At the HSE06 hybrid DFT level, NaMnCl3 (R-3) shows a min. optical phonon freq. at Γ (imag. as negative) of 85.57 cm⁻¹.
According to r2SCAN meta-GGA, ScZr4Mg (Cmmm) has a min. optical phonon freq. at Γ (imag. as negative) of 65.37 cm⁻¹.
At the DFT (PBEsol) level, Lu$_{10}$CuAu (I4/mmm) shows a min. optical phonon freq. at Γ (imag. as negative) of 44.81 cm⁻¹.
According to DFT (PBEsol), SrPdH$_{6}$ (R$\bar{3}$m) (under uniaxial strain of -2.25% in the [0001] direction) has a min. optical phonon freq. at Γ (imag. as negative) of 93.01 cm⁻¹, an average electronic part of the relative permittivity of 6.136, a long-wavelength refractive index n$_{∞}$ averaged over polarisation directions of 2.477 and an optical anisotropy Δn (n$_{e}$ − n$_{o}$) of 0.114.